First-principles data

We ran DFT-PBE on Be7SiN6 (Pm) and found that its unit cell volume is 102.6 Å³ and its number of formula units Z is 1.
When TlScSnS3 (P3m1, No. 156) is calculated with DFT (r2SCAN), the unit cell volume is 146.6 Å³ and the number of atoms in the cell is 6.